{"compound": "tetragonal Ag12Sr", "space_group": "#139", "method": "phonons alone in r2SCAN, at 300 K", "electron MFP at 300 K (r²SCAN, incl. SOC correction if any) [nm]": 18.4, "resistivity due to electron-phonon scattering at 300 K [μΩ cm]": 7.62}